Computed values

Q: What does r²SCAN with HSE06 band edges give for Nd on Ga's site in Ga4As3P in P-43m (in the growth that favours it most)?
A: The energy of formation for net charge +1 with the electron chemical potential at the VBM is 3.18 eV, the energy of formation for net charge 0 with the electron chemical potential at the VBM is 2.85 eV, the energy of formation for net charge -1 with the electron chemical potential at the VBM is 5.10 eV and the energy of formation for net charge -2 with the electron chemical potential at the VBM is 6.94 eV.

Task: estimate the PET-MAD-S 1.6 (machine-learned potential) result for BaLaPd2Sb2 in P-3m1.
Answer: lowest q = 0 optical phonon frequency ν_opt (minus sign if imaginary) 26.78 cm-1

Q: What does r²SCAN with HSE06 band edges give for a v_O center in C-type lutetium oxide?
A: The double donor level (+2/+1) above Ev is 2.79 eV, the double donor level (+2/+1) below Ec is 2.56 eV, the donor level (+1/0) above Ev is 3.86 eV, the donor level (+1/0) below Ec is 1.49 eV, the acceptor level (0/-1) above Ev is 5.29 eV and the acceptor level (0/-1) below Ec is 0.07 eV.

Task: estimate the r²SCAN+rVV10 result for the (100) surface of La3Se4 in I-43d (ending in half a plane of Se over La).
Answer: vacuum work function 2.90 eV